Crystal & Symmetry & Theory & Remark & Self-consistent bound on the energy product in r2SCAN [kJ/m³] \\
\hline
Fe7RuO12 & P1 & r²SCAN & hardly tested for such a crystal & 10 \\